Simulation summary

| formula | symmetry | functional | remark | piezoelectric strain coefficient d14 [pC/N] |
|---|---|---|---|---|
| ScAuGe | No. 216 | r²SCAN | signs depend on the cell's orientation | 8.4 |